r²SCAN gives a Cs3SI(201) slab [P4/nmm, #129] an E_surf of 0.12 J m-2.
r²SCAN gives a NiScHo(012) slab [Pnma, #62] (spin-restricted) an E_surf of 1.37 J m-2.